CuLaBaTeS$_{2}$ in Cmcm by r2SCAN+rVV10 => enthalpy of formation -1.80 eV atom⁻¹
NiAu6Cu5 in Immm by DFT-PBEsol => enthalpy of formation -0.03 eV atom⁻¹
Cd$_{4}$HgSe$_{5}$ in P3m1 by r2SCAN+rVV10 => enthalpy of formation -0.62 eV atom⁻¹
Au$_{3}$RbS$_{2}$ in P$\bar{3}$m1 by DFT (r2SCAN) => enthalpy of formation -0.53 eV atom⁻¹
BiMgTiP$_{3}$O$_{12}$ in R3c by DFT (r2SCAN) => enthalpy of formation -2.47 eV atom⁻¹
VGaNaO$_{4}$ in I$\bar{4}$ by r2SCAN+D3(BJ) => enthalpy of formation -2.22 eV atom⁻¹
spinel TiS$_{2}$ by r2SCAN+rVV10 => enthalpy of formation -1.50 eV atom⁻¹ [expt.: TiS2 (hexagonal, P-3m1): formation enthalpy = -407.1 kJ/mol (298 K)]
Fe2Co2Al in R-3m by PET-OMat-S (machine-learned potential) => enthalpy of formation -0.24 eV atom⁻¹
SnPu$_{2}$Na$_{3}$S$_{6}$ in C2/m by DFT (r2SCAN) => enthalpy of formation -1.57 eV atom⁻¹
Ni3CuO in Pm-3m by DFT (r2SCAN) => enthalpy of formation -0.15 eV atom⁻¹
ZnPd$_{3}$La$_{2}$Sb$_{4}$ in P$\bar{4}$m2 by DFT (r2SCAN) => enthalpy of formation -0.85 eV atom⁻¹
Al$_{4}$InY$_{5}$ in P4/mmm by DFT (r2SCAN) => enthalpy of formation -0.47 eV atom⁻¹
Ba2CaBi2CuF14 in C2/c by r2SCAN+U => enthalpy of formation -3.21 eV atom⁻¹
CePdAl in P-62m by DFT (r2SCAN) => enthalpy of formation -0.81 eV atom⁻¹
Ni$_{3}$TaSe$_{4}$ in P$\bar{4}$3m by DFT (r2SCAN) => enthalpy of formation -0.50 eV atom⁻¹
Th$_{2}$Cu$_{3}$K$_{3}$S$_{7}$ in Cmcm by SCAN => enthalpy of formation -1.52 eV atom⁻¹